Calculations on hexagonal ScBe₅ [P6/mmm] with DFT (r2SCAN) yield a √⟨u_c²⟩ of Sc at 298 K of 0.072 Å, an rms displacement of Sc perpendicular to c at 298 K of 0.065 Å, a √⟨u_c²⟩ of Be at 298 K of 0.071 Å and an rms displacement of Be perpendicular to c at 298 K of 0.080 Å.
With DFT (r2SCAN), we obtain for tetragonal Sc₂Pt₄AlSi₃ [P-4m2] an electronic DOS at the Fermi energy of 0.50 per eV per atom.
With DFT (r2SCAN), we obtain for tetragonal Y₂Pd₃PtGe₄ [P-4m2] a ρλ along the worst axis of 18.7 ×10⁻¹⁶ Ω m².
Calculations on monoclinic ZnCd₄Se₂S₃ [C2] with PET-MAD-S 1.6 (machine-learned potential) yield a B0 of 58 GPa.
With DFT (r2SCAN), we obtain for tetragonal NbFeGe [P4/nmm] an average Bader volume per Nb atom of 15.4 Å^3, an average Bader volume per Fe atom of 11.9 Å^3 and an average Bader volume per Ge atom of 17.4 Å^3.
Calculations on cubic Fe₄Ga₃Ge [Im-3m] with revTPSS yield a net magnetization of 0.2 Bohr magnetons per atom.
Calculations on monoclinic Pd₅PtAg₂ [P2/m] with OFR2 yield a density of states within about 0.2 eV of the Fermi energy of 1.406 states/eV per atom.
With DFT (r2SCAN), we obtain for La5Ge3F [I4/mcm] a mean Bader effective charge QB of La of 1.27 e, a mean Bader effective charge QB of Ge of -1.83 e and a mean Bader effective charge QB of F of -0.88 e.
With r²SCAN+rVV10 with HSE06 band edges, we obtain for a P_{S} center in triclinic antimony(III) sulfide [P-1] (atomic position 2i: 0.28, 0.43, 0.61) a (+/−) CTL above the VBM of 1.09 eV and a (+/−) CTL below the CBM of 1.35 eV.
Calculations on tetragonal Mn₂CrAl [P4/mmm] with DFT (r2SCAN) (remark: elastically unstable) yield a mass density of 5.48 g/cm^3.
Calculations on Cs2BaCu2Cl6 [C2/m] with r²SCAN+rVV10 yield a conduction-band effective mass along b of 0.45 m_0, an electron effective mass m* along a direction tilted 7° from the reciprocal axis a* of 0.46 m_0 and an electron effective mass me* at 7° from c of 0.54 m_0.
With r²SCAN with HSE06 band edges, we obtain for a Pm_{Ga} center in rhombohedral GaAlF₆ [R-3] (growth conditions giving the lowest defect formation energy) (remark: further charges may be stable) a formation energy ΔEf with the Fermi level at the center of the bandgap of 1.67 eV.
Calculations on orthorhombic Sr₂LaInSe₅ [Cmc2₁] with r²SCAN+rVV10 yield a shear modulus G of 21.1 GPa, a Young's modulus E of 53.9 GPa, a Poisson ratio of 0.28, a mass density of 5.33 g/cm^3, a bulk modulus −V(∂P/∂V) of 38.7 GPa and an AU of 1.1.
Calculations on electrons in HfZrO4 [P21/c] with HSE06+SOC yield a thermoelectric power at 900 K and a carrier density of 1e+18 cm⁻³ of -814 μV K⁻¹, a thermoelectric power at 900 K and a carrier density of 1e+19 cm⁻³ of -616 μV K⁻¹, a thermoelectric power at 900 K and a carrier density of 1e+20 cm⁻³ of -420 μV K⁻¹ and a thermoelectric power at 900 K and a carrier density of 1e+21 cm⁻³ of -235 μV K⁻¹.
Calculations on a (021) slab of orthorhombic Zr₂Mn₂FeAl [Cmcm] with DFT (r2SCAN) yield a surface energy σ of 2.1 J/m^2.
With DFT (r2SCAN), we obtain for Zr3Rh4Cu [Pmmm] a Zr–Rh nearest-neighbor distance of 2.63 Å and a Rh–Cu nearest-neighbor distance of 2.76 Å.
Calculations on tetragonal NbCuGe₂ [P4/nmm] with DFT (r2SCAN) yield an ε2^inter(0.5 eV) of 30, an ε2^inter(0.75 eV) of 31, an ε2^inter(1 eV) of 29, an ε2^inter(1.25 eV) of 19, an ε2^inter(1.5 eV) of 23 and an ε2^inter(2 eV) of 30.
With r²SCAN+U, we obtain for orthorhombic La₃PuO₈ [Cmcm] a formation energy per atom of -3.3 eV/atom.
Calculations on triclinic C₈H₆ClNO₄ [P-1] with r²SCAN+rVV10 yield a magnitude of CQ(Cl) of 73.2 MHz and a position of the highest-frequency peak in the chlorine NQR spectrum of 36.9 MHz.
With r²SCAN+SOC, we obtain for monoclinic Fe₂Co₃ [C2/m] a magnetic hardness parameter √(K/(μ₀M_s²)) of 0.22 and a spin contribution to the magnetization of 2.34 T.
Calculations on monoclinic C₁₅H₁₁Br₂MnN₃ [C2/c] with r²SCAN+rVV10 yield a formation energy per atom of -0.1 eV/atom.
With hybrid DFT (HSE06), we obtain for a F_{O} center in lime (calcia) (remark: further charges may be stable) a (+/0) CTL above the VBM of 5.27 eV and a donor ionization energy (+/0) of 0.04 eV.
With hybrid DFT (HSE06), we obtain for tetragonal Sc₂ZnGeN₄ [I-4] a lowest Γ-point phonon frequency excluding acoustic modes (imaginary reported as negative) of 181.4 1/cm.
Calculations on alpha-molybdic oxide [Pnma] with Boltzmann equation in r²SCAN+D4 yield a r2SCAN BTE coherent share of κ_lat at room temperature of 4.00 %, a κl,avg (300 K, phonon BTE, r2SCAN) of 7.57 W m-1 K-1, a r2SCAN+vdW average phonon linewidth-to-frequency ratio at room temperature of 2.1 %, a smallest principal value of the lattice thermal conductivity tensor at room temperature from the Boltzmann transport equation with r²SCAN of 2.11 W m-1 K-1 and a r2SCAN+rVV10 anisotropy ratio (max/min) of the lattice thermal conductivity at room temperature of 5.36.